With PBEsol, we obtain for Sc2InGa2N5 [C2/m] an average electron effective mass of 0.54 mₑ. With r²SCAN, we obtain for NaAlS2 [R3m] an average electron effective mass of 0.45 mₑ. Calculations on K₃Sb₂Cl₉ [P3̄m1, trigonal] with r2SCAN+rVV10 yield an average electron effective mass of 0.73 mₑ. Calculations on BaWN₃ [C2, monoclinic] with r²SCAN yield an average electron effective mass of 0.75 mₑ. With PBEsol, we obtain for LaYAl₂O₆ [Pmma, orthorhombic] (ordered Pmma structure with 67% unlike-atom pairs) an average electron effective mass of 0.72 mₑ. Calculations on CsLi₂I₃ [P4̄m2, tetragonal] with r2SCAN+rVV10 yield an average electron effective mass of 0.59 mₑ. Calculations on C₁₁H₉BrO₄ [P2₁, monoclinic] with r2SCAN+rVV10 yield an average electron effective mass of 6.50 mₑ. Calculations on C₁₁H₁₆Cl₂N₂OPd [C2, monoclinic] with r2SCAN+rVV10 yield an average electron effective mass of 4.90 mₑ. Calculations on Li₂TcBr₆ [R3̄, rhombohedral] with r2SCAN+rVV10 yield an average electron effective mass of 5.60 mₑ. With AK13, we obtain for Mg₂CuGaSe₄ [Ama2, orthorhombic] an average electron effective mass of 0.26 mₑ. With r²SCAN, we obtain for CsRbTeF₆ [P3, trigonal] (remark: doubtful: two programs disagree under PBEsol) an average electron effective mass of 3.14 mₑ. Calculations on ZnCd₃Te₄ [P4̄3m, cubic] with PBEsol yield an average electron effective mass of 0.06 mₑ. Calculations on (NO₂)SbF₆ [Cmmm, orthorhombic] with r2SCAN+rVV10 yield an average electron effective mass of 9.30 mₑ. With r²SCAN, we obtain for Cs₃La₂YO₆ [C2/m, monoclinic] an average electron effective mass of 0.54 mₑ. Calculations on CdZnSe₂ [Pmn2₁, orthorhombic] with r2SCAN+rVV10 yield an average electron effective mass of 0.12 mₑ. With r2SCAN+rVV10, we obtain for K₂LiGaSb₂ [Ibam, orthorhombic] an average electron effective mass of 0.89 mₑ.